Q: What does r²SCAN give for the 155Gd Mössbauer spectrum of B12Gd in No. 225?
A: The Gd isomer shift relative to the SmPd3 source is 0.59 mm/s.